Calculated properties

PET-OMAD, quasi-harmonic to first order, at constant pressure (on a structure that the potential relaxed and DFT didn't) run on Hf2N [P-3m1] finished: Cp at 300 K (MLIP) = 64.8 J/(mol K)
PET-OMAD-S (machine-learned potential) run on half-Heusler titanium cobalt antimonide (TiCoSb) finished: lowest zone-center optical phonon frequency (negative if imaginary) = 231.7 cm⁻¹, isotropically averaged linear thermal expansion coefficient (TEC) at 300 K = 8.705 10⁻⁶/K, mode-averaged Grüneisen parameter at T = 300 K = 1.656, Cp (300 K) = 69.69 J/(mol K), entropy at 298.15 K = 85.41 J/(mol K)
PET-OMat, harmonic (on a structure that the potential relaxed and DFT didn't) run on V3Cr3BP2 [P-62m, no. 189] finished: upper edge divided by lower edge of the lowest-frequency gap in the phonon spectrum computed with a machine-learning force field (1 without a gap) = 1.24, ZPE (MLIP) = 55.5 meV/atom, S_vib (298 K, MLIP) = 185.4 J/(mol K), lattice specific heat Cv at 298 K (harmonic phonons, ML potential) = 186.3 J/(mol K)
PBEsol run on MgTi3B8 [P6/mmm, no. 191] finished: isotropically averaged linear thermal expansion coefficient (TEC) at 300 K = 5.309 10⁻⁶/K, mode-averaged Grüneisen parameter at T = 300 K = 1.284, Cp (300 K) = 178.8 J/(mol K), entropy at 298.15 K = 114.61 J/(mol K)